DFT-LDA predicts that PbHgSe2 [P3m1] has a CBM effective mass of 0.11 m_0. r2SCAN meta-GGA gives tetragonal C₉Ce₈Th [I4/mmm] a total magnetic moment per atom of 0.00 μB/atom.